Simulation summary

Task: estimate the r2SCAN result for Au4InSb in Cm.
Answer: bulk modulus 87 GPa

Q: What does MS2 give for Al2CS in I-42d?
A: The electron effective mass is 0.32 electron masses.